First-principles data

Crystal & Symmetry & System & Theory & Remark & Result & expt. \\
\hline
Sr2Cr2OSe2F2 & I4/mmm & - & DFT (r2SCAN) & - & electron mass (in the ab plane) 0.57 m_e & - \\
TiWInC & P6$_{3}$mc & - & hybrid DFT (HSE06) & - & lowest optical phonon at the zone centre (negative if imaginary) 62.48 cm⁻¹ & - \\
MgZnAl$_{4}$ & Cmc2$_{1}$ & - & DFT (r2SCAN) & - & elastic constant (C11) 110 GPa; elastic constant (C12) 59.5 GPa; elastic constant (C13) 65.5 GPa; elastic constant (C22) 105 GPa; elastic constant (C23) 60.5 GPa; elastic constant (C33) 108 GPa & - \\
NaCu$_{2}$PSe$_{4}$ & I$\bar{4}$2m & - & DFT (r2SCAN) & - & nearest neighbours (P–Se) 2.24 Å; nearest neighbours (Cu–Se) 2.44 Å; nearest neighbours (Na–Se) 2.83 Å & - \\
BaCuSeF & P4/nmm & promethium dopant on a copper site & hybrid DFT (HSE06) & 4f levels left out & transition level above valence band (+2/+1) 1.52 eV; transition level below conduction band (+2/+1) 1.03 eV; transition level above valence band (+1/0) 1.94 eV; transition level below conduction band (+1/0) 0.61 eV; transition level above valence band (0/-1) 2.14 eV; transition level below conduction band (0/-1) 0.40 eV & - \\
CsPmTe2 & R-3m & - & r2SCAN+rVV10 & - & formation energy -1.69 eV/atom & - \\
Ca$_{4}$Ni$_{2}$RuC$_{5}$(201) & C2/m & - & DFT (r2SCAN) & - & work function 3.13 eV & - \\
YWFe11 & Imm2 & - & DFT (r2SCAN) & - & states at Fermi level with spin-orbit coupling 0.60 per eV per atom; cohesive energy with spin-orbit coupling 4.74 eV/atom & - \\
Mg$_{4}$Pd$_{3}$Sn$_{8}$ & P$\bar{4}$m2 & - & DFT (r2SCAN) & - & unscreened plasma energy of free electrons 4.91 eV; least unscreened plasma energy over polarisations 3.84 eV; lowest plasmon 13.47 eV; plasmonic quality −ε1/ε2 at 633 nm 0.61; sunlight absorbed by an opaque piece 26 %; daylight through a 10 nm film 18 % & - \\
HfSn$_{3}$O$_{5}$ & I4mm & - & r2SCAN+rVV10 & - & density 7.22 g/cm³; energy above competing phases 201 meV/atom; cohesive energy 5.54 eV/atom & - \\
Ta$_{3}$V$_{8}$Mo & P3m1 & - & DFT (r2SCAN) & - & formation energy -0.12 eV/atom & - \\
MgZn7Se8 & F-43m & La on Mg's site & hybrid DFT (HSE06) & - & transition level above valence band (+1/0) 2.47 eV; transition level below conduction band (+1/0) 0.02 eV & - \\
Cd$_{3}$Se$_{2}$S & Cc & - & HSE06+D3 & - & calculated least direct gap 1.75 eV; calculated band gap with spin-orbit coupling 1.65 eV; density 5.49 g/cm³; energy above competing phases 3 meV/atom & - \\
Nb2Au & P4/nmm & (100) surface, 10.1 Å film & HISS+SOC & doubtful: it includes the strain energy of another functional's geometry & surface energy 2.44 J/m2 & - \\
HfO$_{2}$ & Pca2$_{1}$ & defect pair of a lanthanum dopant on a hafnium site and an yttrium dopant on a hafnium site & DFT (r2SCAN) & - & transition level above valence band (0/-2) 0.27 eV & - \\
Mn & I$\bar{4}$3m & - & DFT (r2SCAN) & - & mean linear thermal expansion at 300 K 17.9 ppm/K; mean linear thermal expansion from 300 to 1000 K 18.6 ppm/K; fully quasi harmonic thermal expansion at 300 K 19.1 ppm/K; electrons part of thermal expansion -0.1 ppm/K; mean Gruneisen parameter at 300 K 1.22; thermal pressure at 300 K 3.4 MPa/K & linear thermal expansion coefficient 22 10⁻⁶/K (α), Grüneisen parameter 2.42 (derived from expansion, compressibility and heat capacity) \\
TlMnBr$_{4}$ & P$\bar{1}$ & - & r2SCAN+U+rVV10 & - & sizes of spin moments (with spin-orbit coupling, Mn) 4.01 μB & - \\
Mg$_{2}$VO$_{4}$ & I4$_{1}$/amd & - & r2SCAN+U & - & elastic constant (C11) 299 GPa; elastic constant (C12) 85.9 GPa; elastic constant (C13) 115 GPa; elastic constant (C33) 296 GPa; elastic constant (C44) 99.1 GPa; elastic constant (C66) 7.2 GPa & - \\
Rb$_{4}$CuAuAs$_{2}$ & C2/m & - & hybrid DFT (HSE06) & - & calculated least direct gap 1.73 eV; calculated band gap with spin-orbit coupling 1.69 eV; calculated least direct gap with spin-orbit coupling 1.69 eV & - \\
Cs$_{4}$RbKAs$_{2}$ & P$\bar{6}$m2 & - & hybrid DFT (HSE06) & - & calculated least direct gap 0.82 eV; calculated band gap with spin-orbit coupling 0.55 eV & - \\
Sr5Bi3O & I4/mcm & - & r2SCAN+rVV10 & - & sizes of spin moments (with spin-orbit coupling, Bi) 0.00 μB & - \\
4H-SnS2 & P63mc & at 6 GPa & r2SCAN+D3(BJ) & - & lattice constant a 3.588 Å; lattice constant c 10.92 Å; density 4.987 g/cm³; mean distance to the nearest neighbour 2.534 Å; shortest distance from Sn to its first shell of neighbours 2.533 Å; longest distance from Sn to its first shell of neighbours 2.537 Å & SnS2 (berndtite-4H, P63mc) at ambient pressure: a = 3.65, c = 11.8 Å; SnS2 (α) at ambient pressure: density 4.5 g/cm³ \\
CaNb$_{2}$O$_{6}$(100) [Pbcn] deposited on Zr$_{3}$GeO$_{8}$(101) [I$\bar{4}$2m] & - & - & r2SCAN+rVV10 & - & work of separation 1.95 J/m²; shortest distance across 2.14 Å; interface dipole -2.71 eV & - \\
BaMg$_{2}$N$_{2}$ & P$\bar{3}$m1 & - & r2SCAN shifted to the HSE06 gap & - & refractive index at long wavelengths 2.38; electronic permittivity 5.67; refractive index at 589 nm 2.67; birefringence at long wavelengths 0.108; birefringence at 589 nm 0.173; onset of direct absorption at 1 per μm 2.30 eV & - \\